DFT results

[PET-OMat-S (machine-learned potential)] AgLiClBr in P3m1, No. 156: cell volume V (4 atoms) = 105.9 Å³
[r²SCAN+rVV10] Ag₇Te₅ in C2/m, No. 12: volume of the conventional unit cell (Z = 2) = 592.6 Å³
[SevenNet-0 (machine-learned potential)] TiWMn in I4mm, No. 107 (remark: doubtful: it relaxed to a cell whose proportions differ from the given one's by over 8%): conventional cell volume (6 atoms) = 85.43 Å³
[DFT-r2SCAN] MoIr₅Pt₃ in P4₂/mcm, No. 132: unit cell volume = 527.8 Å³, number of formula units Z = 4
[DFT-r2SCAN] GeS₂ in Pna2₁, No. 33: cell volume (12 atoms) = 287.6 Å³
[PW91] Te₂MoO₉ in Cmmm, No. 65: conventional cell volume = 358.9 Å³, number of formula units Z = 2
[MACE-MPA-0 (machine-learned potential)] KAsSiO in R3m, No. 160 (remark: doubtful: it relaxed to a cell whose proportions differ from the given one's by over 8%): volume of the unit cell (hexagonal axes) = 420.5 Å³, number of formula units Z = 3, volume per atom = 35.04 Å³
[DFT-r2SCAN] Ba8CaSe3Te6 in P31m: volume of the conventional unit cell (18 atoms) = 723.8 Å³
[DFT-r2SCAN] AcInOS₂ in P4/nmm, No. 129: unit cell volume = 223.6 Å³, number of formula units Z = 2
[r²SCAN+rVV10] CoHf₂Se₆ in R3̄m, No. 166: unit cell volume (hexagonal axes, Z = 3) = 603.2 Å³
[r²SCAN+U] Cr₃F₇ in Cmcm, No. 63: cell volume = 588.8 Å³, number of formula units Z = 4
[SevenNet-0 (machine-learned potential)] InGaAs₂ in P4/mmm, No. 123: unit-cell volume = 91.74 Å³, number of formula units Z = 1
[GFN1-xTB (tight binding)] WSi₃C₄ in P3m1, No. 156: volume of the conventional unit cell = 95.03 Å³, number of atoms in the cell = 8
[DFT-r2SCAN] Sr7Al6HfO18 in R-3: volume of the conventional unit cell (hexagonal axes, Z = 3) = 1397 Å³
[r²SCAN+rVV10] Cs₂CaGeCl₆ in Fm3̄m, No. 225: cell volume (Z = 4) = 1204 Å³
[DFT-r2SCAN] Ba₂Ag₄Sn₃Sb in P4̄m2, No. 115: cell volume V (10 atoms) = 270.5 Å³, volume per atom = 27.05 Å³